Simulation summary

Calculations on Cu8Au4Ge (space group Pmm2) with DFT-r2SCAN yield a σ_abs/V for a small spherical nanoparticle in water at λ = 400–700 nm of 22 μm²/μm³ and a σ_abs/V for a small spherical nanoparticle in water at λ = 700–1350 nm of 2.1 μm²/μm³.